orthorhombic GST-415 (Ge4SbTe5) in Immm / r²SCAN+rVV10 / unit cell volume (20 atoms): 539.8 Å³
In4SbS8 in F-43m / r²SCAN / unit cell volume (52 atoms): 1272 Å³
tetragonal Ag2Au2GeSb3 in P4/mmm / r²SCAN / unit cell volume (8 atoms): 180.4 Å³
TiF4 in I41/a / r²SCAN+U+rVV10 / unit cell volume: 1005 Å³ / number of formula units Z: 16 / volume per atom: 12.56 Å³
rhombohedral Bi2Te2S in R3m / SevenNet-l3i5+D3(BJ) (machine-learned potential) / unit cell volume (hexagonal axes): 452.2 Å³ / number of formula units Z: 3 / volume per atom: 30.15 Å³
tetragonal Ba2As in I4/mmm / r²SCAN / unit cell volume (12 atoms): 455.6 Å³
monoclinic Mn3Cr3O8 in C2/m / r²SCAN+U / unit cell volume: 304.1 Å³ / number of formula units Z: 2
tetragonal Co3GaAl2 in P4/mmm / N12 / unit cell volume: 67.65 Å³ / number of atoms in the cell: 6
B2 ZrRu in Pm-3m / CHGNet 0.3.0 (machine-learned potential) / unit cell volume: 35.26 Å³ / number of formula units Z: 1
orthorhombic TaRuIrAl in Pmmm / MACE-MPA-0 (machine-learned potential) / unit cell volume: 59.62 Å³ / number of formula units Z: 1
orthorhombic Al3NPAs in Imm2 / PBEsol / unit cell volume (Z = 2): 204.2 Å³
SrAg2SnO4 in P-1 / r²SCAN / unit cell volume: 1150 Å³ / number of atoms in the cell: 80 / volume per atom: 14.38 Å³
monoclinic AgAuO2 in P2_1/c / r²SCAN / unit cell volume: 115.6 Å³ / number of formula units Z: 2 / volume per atom: 14.45 Å³
tetragonal MgSnSe2 in P4mm / rev-vdW-DF2 / unit cell volume (Z = 1): 109.3 Å³ / volume per atom: 27.32 Å³
rhombohedral niobium gallium carbide (Nb2GaC) in R-3m / r²SCAN / unit cell volume (hexagonal axes, 12 atoms): 175.2 Å³
tetragonal thallium cadmium chloride (TlCdCl3) in P4/mmm / r²SCAN+rVV10 / unit cell volume: 129.1 Å³ / number of formula units Z: 1
rhombohedral PbMg(BO3)2 in R-3 / r²SCAN+rVV10 / unit cell volume (hexagonal axes, 30 atoms): 301.2 Å³
orthorhombic TiZr2TaSi4 in Pmm2 / PET-OMat-S (machine-learned potential) / unit cell volume (Z = 1): 133.8 Å³
Ag3In3SnS8 in R-3m / r²SCAN / unit cell volume (hexagonal axes, 45 atoms): 949.9 Å³
hexagonal Sc3ZnO in P6_3/m / r²SCAN / unit cell volume: 167.2 Å³ / number of atoms in the cell: 10
orthorhombic MgHgSe2 in Pna2_1 / r²SCAN+rVV10 / unit cell volume (16 atoms): 439.4 Å³
Pd6TeS in Amm2 / PBEsol / unit cell volume: 257.7 Å³ / number of formula units Z: 2 / volume per atom: 16.11 Å³
BS in Fmm2 / r²SCAN+rVV10 / unit cell volume: 222.5 Å³ / number of atoms in the cell: 16 / volume per atom: 13.91 Å³
tetragonal KTl2NbTe4 in I-42m / r²SCAN+rVV10 / unit cell volume (16 atoms): 576.8 Å³